Formula, Symmetry, System, Theory, Remark, Result
monoclinic CdZnSe2, No. 8, -, HSE06+SOC, -, intrinsic Seebeck coefficient along the direction of highest electrical conductivity at 900 K -643 μV K⁻¹; zero-doping Seebeck coefficient at 900 K in the second most conductive principal direction -735 μV K⁻¹; intrinsic Seebeck coefficient along the least conductive principal axis at 900 K -744 μV K⁻¹
monoclinic Na9CeSi4S12, No. 5, -, r2SCAN shifted to the HSE06 gap, -, threshold energy for direct absorption of 1 per micrometer 4.65 eV; theoretical E_onset − Eg 1.15 eV; threshold energy for direct absorption of 10 per micrometer 5.98 eV; direct absorption coefficient at 589 nm 0.00 per μm; ideal solar conversion efficiency of a 0.5 micron thick PV cell without phonon-assisted absorption 0.0 %
Mg15Sn, P-6m2, -, r²SCAN, -, imaginary part of the interband dielectric function at 0.5 eV 165; imaginary part of the interband dielectric function at 0.75 eV 109; imaginary part of the interband dielectric function at 1 eV 76; imaginary part of the interband dielectric function at 1.25 eV 45; imaginary part of the interband dielectric function at 1.5 eV 28; imaginary part of the interband dielectric function at 2 eV 12
ZnSnGe2O6, C2/c, at 300 K, r²SCAN, -, median group speed of heat-carrying modes in the direction of poorest heat conduction 1.2 km s⁻¹; median heat-carrier lifetime in the least thermally conductive direction 1.5 ps
wolframite-type GaTaO4, -, "O 1s core level, reference: IrO2, in space group 136", r²SCAN, -, binding energy below the valence band edge 528.08 eV; chemical shift of the core level -1.92 eV; core-level binding energy shift due to initial-state effects -3.50 eV; screening contribution to the core-level shift 1.58 eV
orthorhombic Ir2Pt, No. 71, -, r²SCAN, -, average volume per atom 15 Å³ per atom
monolayer ZrSeS stacked on monolayer GeBi2Te4, -, -, HSE06 with r2SCAN's spin-orbit shift, -, theoretical band gap of the top layer 1.38 eV
CaAu2GaGe, P4/nmm, -, r²SCAN, -, formation energy per atom -0.5 eV per atom
tetragonal La10Se19, No. 86, -, r2SCAN+rVV10 shifted to the HSE06 gap, -, n(E ⊥ c) at 589 nm 4.47; index of refraction along c at a wavelength of 589 nm 3.12
TaPt3/AlN(000-1) Schottky contact, -, -, r2SCAN with HSE06 band edges, this method failed its lab check, Schottky barrier to the conduction band 2.53 eV; Schottky barrier to the valence band 3.08 eV
orthorhombic La2Mg4RuIr, No. 38, -, r²SCAN, -, CIELAB lightness L* 77; redness (a*) 2; colour coordinate b* -1; CIELAB chroma 2
AgFe on amorphous HfO2, -, -, r2SCAN with HSE06 band edges, a learned potential made the glass; doubtful, Schottky barrier to the valence band 3.893 eV